Crystal  Space group  System  Theory  Strain energy [meV/atom]  τ_shear [GPa]
InGaAl4Se6  Cm  +2.25% shear strain between [010] and [001]  rev-vdW-DF2  0.296  0.162